Calculated properties

Q: What does AM05 give for GeSb2Se4 (I-4m2, no. 119)?
A: The ΔEf is -0.18 eV atom⁻¹.

Q: What does r2SCAN give for ordered Mg0.25Cd0.75Se0.25Te0.25S0.5 (Amm2, no. 38)?
A: The ΔEf is -0.88 eV atom⁻¹.

Task: estimate the r²SCAN+rVV10 result for Zn3O2Te (P21).
Answer: ΔEf -1.21 eV atom⁻¹

Q: What does PET-OMat-S (machine-learned potential) give for Al3Ga3PAs5 (R3)?
A: The ΔEf is -0.42 eV atom⁻¹.

Task: estimate the r2SCAN result for BaGeF6 (Fm-3m, no. 225).
Answer: ΔEf -3.29 eV atom⁻¹

Q: What does LDA give for IrRbSe2 (R3m, no. 160) (remark: doubtful: it includes the strain energy of another functional's geometry)?
A: The ΔEf is -0.62 eV atom⁻¹.

Task: estimate the PBEsol result for Ru3MnY2Si4 (C222, no. 21) (remark: doubtful: it relaxed to a cell whose proportions differ from the given one's by over 8%).
Answer: ΔEf -0.85 eV atom⁻¹

Task: estimate the r²SCANh result for IrGa8In9Cu18O36 (P-3m1, no. 164).
Answer: ΔEf -1.35 eV atom⁻¹

Task: estimate the r²SCAN+rVV10 result for Ge3TeSe2 (Cmc21).
Answer: ΔEf -0.18 eV atom⁻¹

Task: estimate the r2SCAN result for ordered Hf0.5Ti1.5SiC3 (P3m1, no. 156) (remark: doubtful: it includes the strain energy of another functional's geometry).
Answer: ΔEf -0.27 eV atom⁻¹

Q: What does r2SCAN give for Au5Ag6Pt19B4 (Pm, no. 6)?
A: The ΔEf is -0.12 eV atom⁻¹.

Task: estimate the r²SCAN+U result for Re2NiSr4O12 (R-3m, no. 166).
Answer: ΔEf -2.55 eV atom⁻¹